Computed values

## CaAgZn2 [#160]
HSE06 results
unit cell volume (hexagonal axes): 267.1 Å³
number of atoms in the cell: 12

## AgBiP2S6 [#2]
r²SCAN+rVV10 results
unit cell volume (20 atoms): 438.2 Å³

## Pb2NiF6 [I4/mmm]
r²SCAN+U results
unit cell volume: 244.1 Å³
number of atoms in the cell: 18

## AgUF6 [P42/m]
r²SCAN+U results
unit cell volume: 233.1 Å³
number of atoms in the cell: 16

## SrBiO2Cl [#11]
r2SCAN results
unit cell volume (10 atoms): 219.7 Å³

## AlNbMo2 [Fm-3m]
r2SCAN results
unit cell volume: 254.5 Å³
number of formula units Z: 4
volume per atom: 15.91 Å³

## ZrSe2 [#166]
HSE06+D3 results
unit cell volume (hexagonal axes, 9 atoms): 240.3 Å³

## Ti6PdSb [#200]
PBEsol results
unit cell volume: 130.4 Å³
number of atoms in the cell: 8

## Ga3B2N4Sb [#8]
PBEsol results
unit cell volume (20 atoms): 273.2 Å³

## Tm3Mn2C6 [#176]
PBE results
unit cell volume: 273.2 Å³
number of formula units Z: 2

## Li2AgSn [#225]
PET-OMat-S (machine-learned potential) results
unit cell volume: 277.8 Å³
number of formula units Z: 4

## ordered GeS0.2Se0.8 [#12]
PBEsol results
unit cell volume: 419.9 Å³
number of atoms in the cell: 20